DFT results

Compound	Symmetry	Case	Theory	Remark	Result
SnGa2Ca8	No. 12	-	r2SCAN	-	Fermi-level DOS including spin-orbit effects 0.40 per eV per atom
Cu2CdSiS4	Pmn21	Cd on Cu's site	HSE06	further charges may be stable	(+/0) donor level above the valence band 2.30 eV; (+/0) donor level below the conduction band 0.04 eV
PdRh3V2	No. 65	-	r2SCAN	-	N(EF) 0.68 per eV per atom
rhombohedral GeTe(11-20) on Zn2SnO4(010) [spinel (110)]	-	-	r²SCAN+rVV10 with HSE06 band edges	-	hole barrier from GeTe into Zn2SnO4 2.88 eV; electron barrier from Zn2SnO4 into GeTe 0.77 eV
Sn2Ir2Mg	No. 59	-	r2SCAN	-	a 4.328 angstrom; length of lattice vector b 4.454 angstrom; lattice parameter c 9.762 angstrom; volumetric mass density 11.40 g cm⁻³; mean nearest-neighbor separation 2.698 angstrom; Mg–neighbour distance averaged over the 12 closest atoms 2.954 angstrom
Bi2SbAs	No. 160	-	r²SCAN+rVV10	-	ρ × λ (worst axis) 81.3 ×10⁻¹⁶ Ω m²
NbGe2(10-10) deposited on orthorhombic perovskite BaTiO3(010)	-	-	r²SCAN+rVV10	this method failed a lab check: work of separation	work per unit area to separate the interface into two free surfaces 1.68 J/m^2
Zn2RbBO3Br2	No. 155	substitutional Ga on the Zn site, substitution level 1/8	r²SCAN+D3(BJ)-ATM	-	total spin moment ms of the cell 1 μB
Zr5Si3(10-11) deposited on WP2(021)	-	-	r²SCAN+rVV10	-	work per unit area to separate the interface into two free surfaces 3.74 J/m^2; shortest nearest-neighbour distance across the interface 2.23 angstrom; work function of Zr5Si3 minus that of WP2 -2.17 eV
VS2H	No. 11	-	r²SCAN+rVV10	-	net spin moment 0.00 μ_B/atom
BeZnSi2P4	I-4	-	r2SCAN	-	Pugh's ratio B/G 1.44; speed of longitudinal sound waves 7.92 km s⁻¹; sound velocity vT (shear mode) 4.76 km s⁻¹; average elastic wave velocity vm 5.27 km s⁻¹; Debye temperature 601 K; minimum phonon thermal conductivity 1.4 W/m·K
BeAg2GeO4	No. 82	-	r2SCAN	-	quadrupole asymmetry parameter for oxygen 0.33; unsigned quadrupole coupling constant (QCC) of O 4.76 MHz; position of the highest-frequency peak in the oxygen NQR spectrum 1.40 MHz
WC(10-10) deposited on NiMnSb(100)	-	-	r²SCAN+rVV10	-	work per unit area to separate the interface into two free surfaces 3.84 J/m^2; shortest nearest-neighbour distance across the interface 2.00 angstrom; work function of WC minus that of NiMnSb 1.50 eV
Fr4HfPo4	I-42m	-	r²SCAN+rVV10	-	principal EFG component Vzz at the Fr site 9.43 ×10²¹ V/m²; quadrupole asymmetry parameter for francium 0.07; principal EFG component Vzz at the Hf site -0.65 ×10²¹ V/m²; quadrupole asymmetry parameter for hafnium 0.00; unsigned quadrupole coupling constant (QCC) of Hf 53.1 MHz; position of the highest-frequency peak in the hafnium NQR spectrum 11.4 MHz
Mo2W3V3	No. 71	-	r2SCAN	-	N(EF) 0.50 per eV per atom
ZnIr2Y3	No. 123	-	r2SCAN	-	perceptual lightness L* 74; colour parameter a* 4; CIELAB b* 12; C* (CIELAB color) 12